First-principles data

Task: estimate the r²SCAN result for Ce7Ir3 in P63mc.
Answer: unit cell volume 534.2 Å³ and number of formula units Z 2

Task: estimate the PBEsol result for Mg2CdZn3S6 in P31m.
Answer: cell volume V 254.3 Å³ and number of formula units Z 1

Q: What does PBEsol give for Sc2O2ClBr in P4mm?
A: The cell volume V (6 atoms) is 103.6 Å³.

Task: estimate the PBE result for Sr2HfTiO6 in Pmm2.
Answer: conventional cell volume 133.8 Å³ and number of formula units Z 1

Q: What does SevenNet-l3i5 (machine-learned potential) give for DyCuOTe in P4/nmm?
A: The cell volume (Z = 2) is 149.4 Å³.

Q: What does optB88-vdW give for Mg5ZnO6 in P-6m2?
A: The conventional cell volume is 139.3 Å³ and the number of atoms in the cell is 12.

Task: estimate the r2SCAN+rVV10 result for Pd7PtIn2Al2 in Pm.
Answer: volume of the conventional unit cell 183.8 Å³ and number of formula units Z 1

Q: What does r²SCAN give for TiGeSi in Fdd2?
A: The cell volume (Z = 8) is 357.1 Å³ and the volume per atom is 14.88 Å³.

Q: What does PBE0 give for B4C in Cm?
A: The unit cell volume (Z = 6) is 214.5 Å³ and the volume per atom is 7.150 Å³.

Task: estimate the PBEsol result for Ir3Si in I4/mcm.
Answer: volume of the conventional unit cell (Z = 4) 217.3 Å³

Task: estimate the PBE+D3(BJ) result for WMoS4 in P-6m2.
Answer: cell volume 104.0 Å³ and number of formula units Z 1

Task: estimate the r2SCAN+U result for LiNi2CrO4 in Cmmm.
Answer: conventional cell volume (Z = 2) 143.7 Å³ and volume per atom 8.980 Å³

Q: What does r2SCAN+rVV10 give for Y2SnSe in R-3m?
A: The cell volume (hexagonal axes) is 323.8 Å³, the number of formula units Z is 3 and the volume per atom is 26.98 Å³.

Q: What does PBE give for CuPt-ordered GaAlAs2 in R3m?
A: The volume of the unit cell (hexagonal axes) is 285.4 Å³, the number of atoms in the cell is 12 and the volume per atom is 23.79 Å³.

Task: estimate the rMS-RPBEl result for AuAgCl6 in P312.
Answer: unit-cell volume 209.9 Å³ and number of formula units Z 1

Q: What does GAM give for Ba2Sr2Ca4Si3Ge in I4mm?
A: The cell volume V is 803.7 Å³ and the number of formula units Z is 2.

Q: What does r²SCAN give for Sc3FeAg in P21/m?
A: The unit cell volume (Z = 2) is 204.1 Å³ and the volume per atom is 20.41 Å³.

Q: What does PBE give for InGa2AlSb4 in Cm?
A: The cell volume V is 511.7 Å³, the number of formula units Z is 2 and the volume per atom is 31.98 Å³.

Q: What does HSEsol+SOC give for La3RuBi in R3m?
A: The unit cell volume (hexagonal axes) is 471.9 Å³, the number of atoms in the cell is 15 and the volume per atom is 31.46 Å³.

Q: What does PBE give for CrWN2 in Pmm2 (remark: doubtful)?
A: The unit cell volume (Z = 1) is 37.23 Å³ and the volume per atom is 9.308 Å³.

Task: estimate the HSE06 result for Zr4Pt2CN in P-3m1.
Answer: volume of the unit cell (8 atoms) 127.2 Å³

Task: estimate the r²SCAN result for Y2GeWO8 in I-4.
Answer: unit-cell volume 286.6 Å³ and number of formula units Z 2

Task: estimate the MACE-MPA-0 (machine-learned potential) result for SnC3Si20 in P3m1.
Answer: unit cell volume (Z = 1) 442.3 Å³

Task: estimate the PBEsol result for TaVRu2 in P4/mmm.
Answer: cell volume V 57.25 Å³ and number of formula units Z 1

Q: What does MACE-MPA-0+D3(BJ) (machine-learned potential) give for BaLa2Nb2O9 in I4/mmm?
A: The cell volume (Z = 2) is 404.0 Å³ and the volume per atom is 14.43 Å³.

Q: What does PET-OMat-S (machine-learned potential) give for Zr2SiN4 in Imma?
A: The cell volume (Z = 4) is 335.9 Å³.

Task: estimate the r²SCAN result for SrScBrO6 in P312.
Answer: unit cell volume 123.7 Å³, number of formula units Z 1 and volume per atom 13.74 Å³

Task: estimate the LDA result for TlInGeCl3I3 in R3m.
Answer: unit cell volume (hexagonal axes) 797.4 Å³ and number of formula units Z 3

Task: estimate the r²SCAN result for RaB12H12 in P31c.
Answer: unit cell volume 576.0 Å³ and number of atoms in the cell 50

Task: estimate the r²SCAN result for Ga2Al8P4Sb5As in C2.
Answer: volume of the unit cell 995.8 Å³ and number of atoms in the cell 40

Task: estimate the r²SCAN result for AgNbMoO6 in P-1.
Answer: conventional cell volume 247.1 Å³ and number of atoms in the cell 18

Q: What does r²SCAN give for ZnSc8Hf4Zr2N15 in C2/m?
A: The volume of the conventional unit cell is 687.6 Å³, the number of formula units Z is 2 and the volume per atom is 11.46 Å³.